MACE-MPA-0 (machine-learned potential) run on TaSiC2 (space group Pmn21) finished: lowest optical phonon frequency at Γ (imaginary shown as negative) = 89.09 1/cm
DFT (PBEsol) run on Hg2ZnSeTe2 (space group Imm2), uniaxially strained by -3.6% along [100], zero transverse strain finished: lowest optical phonon frequency at Γ (imaginary shown as negative) = 13.06 1/cm